First-principles data

| Compound | Space group | System | Theory | Size of cubic forces relative to harmonic forces in per cent for classical thermal motion | 100 × τ_4ph⁻¹/τ_total⁻¹ for heat-carrying modes | Wave-like tunneling share of κL in percent |
|---|---|---|---|---|---|---|
| Cu3PtO6 | R3 | at 300 K | r2SCAN | 15 | 4 | 3 |
| RbTe2Y | P6_3/mmc, No. 194 | 300 K | r2SCAN+rVV10 | 21 | 10 | 3 |
| CrMnSe4V | Cm, No. 8 | 600 K | r2SCAN | 27 | 10 | 12 |
| ordered Hf0.5Ti0.5N | P4/mmm, No. 123 | 300 K | r2SCAN | 13 | 15 | 0.00 |
| K6O5Pb2 | P-1, No. 2 | 300 K | r2SCAN | 25 | 8 | 22 |
| Li2CdSiO4 | Pmn21 | at 600 K | r2SCAN | 24 | 12 | 16 |
| BiFeMnO6Sr | R3, No. 146 | 300 K | r2SCAN+U | 15 | 13 | 19 |
| BaCa2Sb2 | P-3m1, No. 164 | 600 K | r2SCAN+rVV10 | 28 | 16 | 4 |
| S3Sr | P-42_1m, No. 113 | 300 K | r2SCAN | 20 | 10 | 10 |
| BaLa2S4 | Pnma, No. 62 | 600 K | r2SCAN+rVV10 | 25 | 12 | 23 |
| ordered CaTe0.2Se0.8 | I4/m, No. 87 | 300 K | r2SCAN+rVV10 | 18 | 9 | 3 |
| Al2BaO8Si2 | C2/c, No. 15 | 600 K | r2SCAN | 19 | 21 | 58 |
| As3Ge2Sn | C2/m, No. 12 | 300 K | r2SCAN+rVV10 | 15 | 7 | 0.00 |
| Fe4MnO8Zn | F-43m, No. 216 | 600 K | r2SCAN+U | 24 | 9 | 8 |
| ordered Ba0.8Sr0.2Te | R-3m, No. 166 | 300 K | r2SCAN+rVV10 | 21 | 17 | 4 |
| NiZrF6 | R-3 | at 300 K | r2SCAN+U | 20 | 17 | 10 |